First-principles data

Within GGA-PBE, LuTiO3Cl [C2/m] is found to have a unit cell volume (24 atoms) of 352.6 Å³ and a volume per atom of 14.69 Å³.
La4PdCoO8 [C2/m] was studied in MACE-MPA-0 (machine-learned potential), where its volume of the conventional unit cell equals 427.3 Å³ and its number of atoms in the cell equals 28.
Si2As2O [Cmc21] was studied in GGA-PBEsol, where its unit cell volume (Z = 4) equals 395.0 Å³.
Within r2SCAN+rVV10, Ti3Zn3N [Fd-3m] is found to have a unit cell volume (112 atoms) of 1468 Å³.
ZrSnS2Te2 [P3m1] was studied in rVV10, where its cell volume V equals 168.2 Å³ and its number of formula units Z equals 1.
TaRu3B [Pm-3m] was studied in LDA, where its cell volume V equals 63.92 Å³ and its number of formula units Z equals 1.
Within r²SCAN, ordered Sc0.5In0.5N [Pmn2_1] is found to have a volume of the unit cell (8 atoms) of 119.9 Å³.
Within HSE, BaMgPdZn [Cm] is found to have a cell volume (8 atoms) of 216.0 Å³ and a volume per atom of 27.00 Å³.
Within LDA, Cu2Bi2O2SSe [P4mm] is found to have a conventional cell volume of 129.6 Å³ and a number of formula units Z of 1.
Within GFN1-xTB (tight binding), HfSi3C4 [P3m1] is found to have a cell volume of 100.2 Å³, a number of formula units Z of 1 and a volume per atom of 12.53 Å³.
AgHg2GaSe4 [I-42m] was studied in r²SCAN, where its volume of the unit cell (Z = 2) equals 435.5 Å³ and its volume per atom equals 27.22 Å³.
K2CaMnV2O8 [P-3m1] was studied in GGA-PBEsol, where its unit cell volume equals 188.9 Å³ and its number of atoms in the cell equals 14.